| formula | symmetry | case | theory | maximum n-type thermoelectric figure of merit at 300 K using the computed κ_L |
|---|---|---|---|---|
| Ra2SiSb4 | #122 | temperature: 300 | derived from AMSET without the carriers' screening of phonons (r²SCAN's bands fitted to HSE06's, with spin-orbit coupling), and from the phonons' Boltzmann equation (r²SCAN) | 0.31 |